Calculated properties

Calculations on Ba2CaCoV2F14 (C2/c) with r2SCAN+U yield an energy above the convex hull of 0.0 meV/atom and a D_calc of 4.51 g/cm^3. With DFT-r2SCAN, we obtain for intermetallic NiIr2 (#71) an averaged Ni self-IFC of 143 N/m and an averaged Ir self-IFC of 258 N/m. With r2SCAN + spin-orbit coupling, we obtain for intermetallic ErCuPb (#186) (remark: The undoped crystal's own electrons and holes change the coefficient by 10 μV/K or more up to 10²⁰ per cm³ at 300 K, up to 10²¹ at 600 K and up to 10²¹ at 900 K, and the second set's often at heavier doping and lower temperature too. Those values, of which some even have their sign reversed, hang on the overlap, and on giving electrons and holes the same relaxation time. r2SCAN can close a real gap. In the DFT code and without spin-orbit coupling, HSE06 gives these bands no gap) a Seebeck coefficient S (undoped, DOS scattering, 300 K) of 3 uV/K, a Seebeck coefficient S (undoped, DOS scattering, 600 K) of 10 uV/K and a Seebeck coefficient S (undoped, DOS scattering, 900 K) of 13 uV/K. With revPBE, we obtain for KAg11V4O16 (potassium silver vanadium oxide) (#61) a ΔHf of -1.13 eV per atom. With r2SCAN+rVV10, we obtain for SrSn4Se8 (R-3m) an intraband plasma frequency of 2.40 eV, a r.m.s. Fermi speed of 4.11 ×10⁵ m/s, a ρ0λ product of 36.0 ×10⁻¹⁶ Ω m², a minimum unscreened plasma frequency of 1.25 eV, a max. plasma freq. of 2.81 eV and an electrical resistivity times electron mean free path (ρ·λ) for transport along the best axis of 26.8 ×10⁻¹⁶ Ω m². Calculations on intermetallic Ba2Pt3AuIn4 (#115) with DFT-r2SCAN yield a density of electronic states at εF of 0.49 per eV per atom. With DFT-r2SCAN, we obtain for intermetallic Pd5Zn (#65) a mean atoms-in-molecules (AIM) charge on Pd of -0.12 e and a mean atoms-in-molecules (AIM) charge on Zn of 0.59 e. Calculations on C12H9BrN2O (#2) with r2SCAN+rVV10 shifted to the HSE06 gap yield a photon energy hν at the 1 per micron onset of direct absorption of 3.56 eV, a computed absorption threshold measured from the band-gap energy of 0.03 eV, a photon energy hν at the 10 per micron onset of direct absorption of 3.66 eV, an α at 589 nm (direct transitions only) of 0.00 per μm and an ideal solar cell efficiency for a 0.5 μm thick absorber with direct absorption only of 1.0 %. With r2SCAN with HSE06 band edges, we obtain for In-site Mn (MnIn) in In3AlP4 (indium aluminum phosphide) (#215) (growth conditions giving the lowest defect formation energy) an E_f(q = -1, EF = E_VBM) of 1.64 eV and an E_f(q = -2, EF = E_VBM) of 4.58 eV. With SevenNet-l3i5 (machine-learned potential), we obtain for Ba2CaSe3 (P-3m1) a G_VRH of 18.62 GPa, a VRH Young's modulus of 47.84 GPa, a C11 of 59.67 GPa, a C12 of 24.52 GPa, a C13 of 26.53 GPa and a C33 of 58.46 GPa. With DFT-PBEsol, we obtain for RbMgAuTe2 (Cmme) (remark: doubtful) a hole effective mass (harmonic mean over directions) of 0.570 mₑ. With DFT-r2SCAN, we obtain for Y3Se2S (#71) an Y–S nearest-neighbor distance of 2.72 angstrom and an Y–Se nearest-neighbor distance of 2.84 angstrom. With DFT-r2SCAN, we obtain for NdSeF (#129) a ΔHf of -3.23 eV per atom. Calculations on intermetallic Au8Ag3 (100) (#12) (8.8 Å thick film) with DFT-r2SCAN yield an average nearest-neighbor distance of 2.834 angstrom, a separation of the film's two opposite outermost atomic planes of 8.019 angstrom and a separation of the closest pair of atoms of 2.762 angstrom. With DFT-r2SCAN, we obtain for rhombohedral perovskite BiAlO3 an absolute value of the nuclear quadrupole coupling constant of aluminum of 1.54 MHz, a max. NQR freq. (Al) of 0.462 MHz, an electric field gradient (EFG) Vzz at oxygen nuclei of -2.61 ×10²¹ V/m², a quadrupole asymmetry parameter for oxygen of 0.36, an absolute value of the nuclear quadrupole coupling constant of oxygen of 1.62 MHz and a max. NQR freq. (O) of 0.474 MHz. With r2SCAN+rVV10, we obtain for Cs2N2Br (#12) an absolute value of the nuclear quadrupole coupling constant of nitrogen of 3.95 MHz, a max. NQR freq. (N) of 3.40 MHz, an electric field gradient (EFG) Vzz at bromine nuclei of 0.69 ×10²¹ V/m², a quadrupole asymmetry parameter for bromine of 0.89, an absolute value of the nuclear quadrupole coupling constant of bromine of 5.12 MHz and a max. NQR freq. (Br) of 2.87 MHz. Calculations on the (010) facet of Ti10O13 (titanium oxide) (#12) with DFT-r2SCAN yield a surface energy per unit area of 1.02 J/m^2. Calculations on C7H11Cl4N2Sb (#15) with DFT-HSE06 yield a computed bandgap of 4.11 eV. Calculations on intermetallic Ru2NiSn3 (#65) with DFT-PBEsol (remark: without LO-TO splitting) yield a maximum zone-center phonon frequency (no LO-TO splitting) of 253 cm-1. Calculations on Sn4TiS4Se6 (#156) (+0.75% biaxial strain parallel to (0001)) with r2SCAN+D3(BJ) yield a strain energy of 1.242 meV/atom and an average in-plane stress (σxx + σyy)/2 (tensile > 0) of 1.076 GPa. With DFT-r2SCAN, we obtain for intermetallic ScNiAu2 (#119) an intraband plasma frequency of 4.45 eV, a r.m.s. Fermi speed of 6.19 ×10⁵ m/s, a ρ0λ product of 16.1 ×10⁻¹⁶ Ω m², a minimum unscreened plasma frequency of 4.24 eV, a max. plasma freq. of 4.84 eV and an electrical resistivity times electron mean free path (ρ·λ) for transport along the best axis of 13.2 ×10⁻¹⁶ Ω m². Calculations on intermetallic Sc2HfAl9 (#123) with DFT-r2SCAN yield an absolute value of the nuclear quadrupole coupling constant of hafnium of 336 MHz and a max. NQR freq. (Hf) of 71.9 MHz. With DFT-PBEsol, we obtain for SrPtAl2Si (strontium platinum aluminum silicide) (#107) a ΔHf of -0.79 eV per atom. Calculations on AuBe12 (I4/mmm) with DFT-r2SCAN yield a D_calc of 4.44 g/cm^3, a decomposition energy (negative if stable) of 128 meV/atom, a cohesive energy per atom of 3.68 eV per atom and a density of states at the Fermi energy of 0.23 per eV per atom. Calculations on CrMn2NiN (chromium manganese nickel nitride) (#115) with DFT-r2SCAN yield a total magnetic moment per atom of 0.00 Bohr magnetons per atom. Calculations on CaAl2P2 (calcium aluminum phosphide) (#194) with DFT-r2SCAN yield an electron Fröhlich coupling constant of 0.483, a polaron binding energy for electrons of 21 meV, an electron polaron effective mass of 0.41 mₑ, a Fröhlich polaron coupling constant for holes of 0.368, a polaronic binding energy of a hole of 17 meV and a polaron effective mass mp* (holes) of 0.28 mₑ. With rVV10, we obtain for Cr-site Co (CoCr) in Ba2CrNbO6 (barium chromium niobium oxide) (#225) (1 in every 4 substituted) (remark: not the ground state) a total spin magnetic moment of the cell of 9.001 μB and a largest local spin magnetic moment μ_spin of 2.578 μB. With DFT-r2SCAN, we obtain for Ba6Ge5N2 (#59) an average Bader volume per Ba atom of 29.9 Å3, an average Bader volume per Ge atom of 33.1 Å3 and an average Bader volume per N atom of 18.8 Å3. Calculations on CaHOF (R3m) (-0.8% biaxial strain in the (0001) plane) with DFT-r2SCAN (remark: without LO-TO splitting) yield a maximum zone-center phonon frequency (no LO-TO splitting) of 3676 cm-1. Calculations on Mn3Cr3Se8 (R-3m) with DFT-r2SCAN yield a density of electronic states at εF of 0.18 per eV per atom. With HLE16, we obtain for Y2C3N6 (#12) an average high-frequency dielectric constant of 4.092 and a zero-frequency electronic refractive index (directional average) of 2.023. Calculations on NiIr2F9 (nickel iridium fluoride) (#150) with r2SCAN+U yield a lattice vibrational free energy at 50 K of 54 meV/atom, a lattice vibrational free energy at 100 K of 52 meV/atom, a lattice vibrational free energy at 200 K of 39 meV/atom, a lattice vibrational free energy at 298 K of 19 meV/atom, a lattice vibrational free energy at 600 K of -83 meV/atom and a lattice vibrational free energy at 1000 K of -276 meV/atom.